First-principles data

Compound; Symmetry; System; Method; Remark; Result; expt.
CsGaSe₂-mC16; -; -; the Bethe-Salpeter equation (on r2SCAN's bands); -; "BSE-calculated electron–hole binding energy of the lowest-lying spin-singlet exciton 0.948 eV; energy offset ΔE of the lowest optically bright exciton from the lowest singlet state 717 meV; E(first non-dark singlet) − E(S1) 0.000 meV; singlet–triplet energy gap ΔEST 183.0 meV"; -
Li4PdPt3H4; P4mm; -; vdW-DF-cx; -; "mass density 10.45 g/cm³; E_hull (compound itself excluded from the hull) 31 meV per atom; electronic DOS g(EF) 0.17 per eV per atom"; -
PaHfMo2; Fm-3m; -; PBEsol, fully quasi-harmonic; -; mean linear thermal expansion coefficient at 300 K (full QHA, PBEsol) 9.6 ×10⁻⁶ K⁻¹; -
MgZnO2; Cm; +4.5% uniaxial strain along [010]; r2SCAN+rVV10; -; harmonic average of the effective mass of holes over crystal directions 1.316 mₑ; -
rhombohedral Au6 Y1; R3̄; -; DFT-r2SCAN; -; enthalpy of formation -0.42 eV atom⁻¹; -
orthorhombic Ca3 In2 P4; Pnnm; -; DFT-r2SCAN; -; static dielectric constant 19.6; -
rhombohedral ordered In₀.₅Sc₀.₅N; R3m; on the lattice of InAlN2; SCAN; -; computed direct gap Eg,dir 2.154 eV; -
trigonal Ag1 Sb1; P3m1; -; DFT-PBEsol; -; "mass density 8.749 g/cm³; ⟨dNN⟩ 2.891 angstrom; length of lattice vector a 3.174 angstrom; unit-cell parameter c 9.992 angstrom; avg. NN distance at the Sb site (12 neighbors) 3.248 angstrom"; -
tetragonal Au1 Cu1 Pd1 Sc1; P4/nmm; -; DFT-r2SCAN; -; "mass density 10.65 g/cm³; E_hull (compound itself excluded from the hull) 83 meV per atom; atomisation energy per atom 4.45 eV atom⁻¹; electronic DOS g(EF) 0.26 per eV per atom"; -
cubic Ac1 Cu3 O12 Tc4; Im3̄; -; DFT-r2SCAN; -; "mass density 7.60 g/cm³; atomisation energy per atom 5.38 eV atom⁻¹; electronic DOS g(EF) 0.392 per eV per atom"; -
trigonal Cl2 O2 Pt1 S2 Tm2; P3̄m1; -; vdW-DF-cx; 4f moments left out; magnetization M 0.00 Bohr magnetons per atom; -
3C-SiC; F-43m; +1.5% biaxial strain in the (110) plane; DFT-PBE; -; computed direct gap Eg,dir 4.325 eV; unstrained SiC (cubic, F-43m): smallest direct gap = 6.0 eV (300 K)